compound & space group & theory & result \\
\hline
AlZnGd & P63/mmc & r2SCAN & Al 3p orbital occupancy per atom 2.7; occupied Al 3p band center relative to the Fermi level -2.04 eV \\
gallium(III) sulfide & P21/c & r2SCAN & Ga 4s orbital occupancy per atom 1.0; occupied Ga 4s band center relative to the valence band maximum -7.23 eV; Ga 4p orbital occupancy per atom 1.6; S 3p orbital occupancy per atom 4.6; occupied S 3p band center relative to the valence band maximum -2.41 eV \\